Calculated properties

## Li<sub>2</sub>NiGe<sub>3</sub>O<sub>8</sub> in P4<sub>3</sub>32
r2SCAN+U results
Curie temperature: 0.62 K
mean field temperature: 0.97 K
Curie Weiss temperature: 0.97 K
magnon bandwidth: 0.41 meV
spin wave stiffness: 0.82 meV Å²
exchange stiffness: 0.00 pJ/m

## BiInS<sub>3</sub> in Pnma, Bi-on-In antisite defect (Bi<sub>In</sub>), under the most favorable growth conditions for the defect
r2SCAN+rVV10 with HSE06 band edges results
remark: further charges may be stable
formation energy with Fermi level in mid gap: 0.28 eV

## Ni<sub>3</sub>AlSi in C2/m
r²SCAN results
shear modulus: 80.9 GPa
Young's modulus: 214 GPa
Poisson ratio: 0.32
density: 6.94 g/cm³
hydrostatic bulk modulus: 201 GPa
universal anisotropy index: 1.1

## CaPtCuGe<sub>2</sub> in I-4m2
r²SCAN results
interband ε2 (3 eV): 11
interband ε2 (5 eV): 6.7

## Ba<sub>2</sub>Cu<sub>2</sub>Cd<sub>2</sub>S<sub>5</sub> in C2/m, Cd-on-Ba antisite defect (Cd<sub>Ba</sub>)
r2SCAN with HSE06 band edges results
zero phonon line (hole capture at charge -1): 1.63 eV
relaxation energy (hole capture at charge -1): 0.57 eV
mean phonon energy (hole capture at charge -1): 20 meV
lower bound on the Huang Rhys factor (hole capture at charge -1): 28.5
classical barrier to nonradiative capture (hole capture at charge -1): 0.49 eV
emission peak if radiative (hole capture at charge -1): 1.06 eV

## ordered ZnSiSb<sub>0.5</sub>As<sub>1.5</sub> in C2, Si-on-Zn antisite defect (Si<sub>Zn</sub>)
r2SCAN with HSE06 band edges results
remark: further charges may be stable
emission width at 300 K (hole capture at charge +1): 0.29 eV

## Ba3Zr2O7 in I4/mmm, Er on Ba's site, site 4e at 0 0 0.19, in the growth that favours it most
r2SCAN with HSE06 band edges results
formation energy with Fermi level in mid gap: 0.14 eV

## Nb<sub>6</sub>InSn in Pm-3, superlattice with a 1 + 1 repeat
r²SCAN results
energy of formation: -0.13 eV/atom

## BiIBr<sub>4</sub> in C2/c
r2SCAN shifted to the HSE06 gap with spin–orbit coupling results
refractive index at 589 nm (along b): 2.34
refractive index at 589 nm (at 41° from c): 2.34
refractive index at 589 nm (at 44° from a): 2.92

## TaW8Mo3 in C2/m
r²SCAN results
reflectance (450 nm): 54 %
reflectance (550 nm): 56 %
reflectance (633 nm): 59 %
reflectance (650 nm): 59 %

## Na2La(CO3)(PO4) in P21/m
r²SCAN results
field gradient Vzz (Na): -1.13 ×10²¹ V/m²
field gradient's asymmetry (Na): 0.30
quadrupole coupling size (Na): 2.84 MHz
highest NQR line (Na): 1.44 MHz
field gradient Vzz (La): 4.88 ×10²¹ V/m²
field gradient's asymmetry (La): 0.88

## C<sub>6</sub>H<sub>4</sub>CuN<sub>5</sub>(011) surface in P-1, a half-occupied layer of H termination above H, from the bulk band edges
HSE results
surface ionization energy: 4.86 eV

## Ca3Y2UN6 in C2/m
r2SCAN shifted to the HSE06 gap results
refractive index at 589 nm (perpendicular to the ab plane): 2.59
refractive index at 589 nm (along b): 2.72
refractive index at 589 nm (along a): 2.73

## SrBiMnFeO<sub>6</sub> in R3
r2SCAN+U results
quadrupole coupling size (Bi): 191 MHz
highest NQR line (Bi): 31.8 MHz
field gradient Vzz (Mn): -0.20 ×10²¹ V/m²
field gradient's asymmetry (Mn): 0.00
quadrupole coupling size (Mn): 1.62 MHz
highest NQR line (Mn): 0.486 MHz

## ordered Hf<sub>0.8</sub>Ti<sub>0.2</sub>C in I4/m
r²SCAN results
states at Fermi level with spin-orbit coupling: 0.13 per eV per atom
cohesive energy with spin-orbit coupling: 7.71 eV/atom

## NiPd<sub>3</sub>As<sub>2</sub> in Ibam
r²SCAN results
reflectance (450 nm): 45 %
reflectance (550 nm): 48 %
reflectance (633 nm): 50 %
reflectance (650 nm): 51 %

## Ru5Ni in P4/mmm
PET-OMat-S (machine-learned potential) results
elastic constant C44: 203.1 GPa
Poisson's ratio (Hill average): 0.266
longitudinal speed of sound in a polycrystal: 6.310 km/s
transverse speed of sound in a polycrystal: 3.562 km/s
elastic Debye temperature: 497.0 K

## N<sub>2</sub>TeSe<sub>2</sub> in C2/m
r2SCAN+rVV10 results
field gradient Vzz (Se): 0.16 ×10²¹ V/m²
field gradient's asymmetry (Se): 0.89

## I4/mmm K2MgH4(001) on P-3m1 La2O3(0001)
r2SCAN+rVV10 with HSE06 band edges results
valence offset (film less substrate): 1.48 eV
conduction offset (film less substrate): 0.811 eV

## NbFeNiGa in I-4m2
HSE results
volume: 13.3 Å³/atom

## RbTl<sub>2</sub>CrCl<sub>6</sub> in P2<sub>1</sub>/c
r2SCAN+U+rVV10 shifted to the HSE06 gap results
onset of direct absorption at 1 per μm: 3.44 eV
calculated onset above band gap: 0.15 eV
onset of direct absorption at 10 per μm: 4.68 eV
direct absorption at 589 nm: 0.00 per μm
efficiency of an ideal solar cell 0.5 μm thick by direct absorption: 1.5 %

## NaBeAs in P6<sub>3</sub>/mmc, T = 600 K
r²SCAN results
median speed (heat carriers along the best direction): 2.7 km/s
median lifetime (heat carriers along the best direction): 3.5 ps

## Ba<sub>5</sub>V<sub>4</sub>O<sub>15</sub> in P-3m1, lattice fixed to that of Ba<sub>5</sub>Nb<sub>4</sub>O<sub>15</sub>
r²SCAN results
lowest optical phonon at the zone centre (negative if imaginary): -367.6 cm⁻¹

## SnO<sub>2</sub>–In<sub>2</sub>O<sub>3</sub>–Ga<sub>2</sub>O<sub>3</sub> glass (60.1 mol% SnO<sub>2</sub>, 27.3 mol% In<sub>2</sub>O<sub>3</sub>, 12.6 mol% Ga<sub>2</sub>O<sub>3</sub>)
r2SCAN+rVV10 results
remark: a learned potential made the glass
density: 6.483 g/cm³
Young's modulus: 118.951 GPa
mean coordination of the cations: 5.576
mean bond length: 2.081 Å
formation energy: -1.806 eV/atom

## Sc<sub>5</sub>CS<sub>4</sub> in C2/m
r²SCAN results
density: 3.61 g/cm³
energy above competing phases: 0 meV/atom
cohesive energy: 5.88 eV/atom
states at Fermi level: 0.35 per eV per atom

## Ca<sub>4</sub>Zn<sub>3</sub>Ga in R-3m
r²SCAN results
volume: 24.4 Å³/atom

## Ca<sub>3</sub>MnAl<sub>3</sub>Si<sub>2</sub> in P-62m
r2SCAN with spin–orbit coupling results
magnetic anisotropy constant: -0.079 MJ/m³
magnetic anisotropy energy: -0.091 meV per magnetic atom
spin magnetisation: 0.23 T

## C<sub>26</sub>H<sub>32</sub>Cl<sub>2</sub>N<sub>4</sub>NiO<sub>2</sub> in P-1
r2SCAN+rVV10 results
bulk modulus: 16 GPa

## Ce(AsO<sub>4</sub>)F in Pnma
r2SCAN with spin–orbit coupling results
undoped Seebeck coefficient (a, 900 K): 906 μV/K
undoped Seebeck coefficient (b, 900 K): 1015 μV/K
undoped Seebeck coefficient (c, 900 K): 988 μV/K

## SrPb<sub>2</sub>NpO<sub>6</sub> in R3
r2SCAN+U results
volume: 16.7 Å³/atom

## Al4B6O15 in R3, B on Al's site, site 3a at 0 0 0, in the growth that favours it most
r2SCAN with HSE06 band edges results
formation energy with Fermi level at valence band top (charge 0): 2.31 eV
formation energy with Fermi level at valence band top (charge -1): 8.22 eV
formation energy with Fermi level at valence band top (charge -2): 14.89 eV

## Ga2O3 in R-3
r²SCAN results
energy above hull: 88 meV/atom
cohesive energy: 4.84 eV/atom
density: 6.17 g/cm³
observed: Ga2O3 (C2/m): cohesive energy 4.94 eV per atom (heats of formation); Ga2O3 (hexagonal): density 6440 kg/m³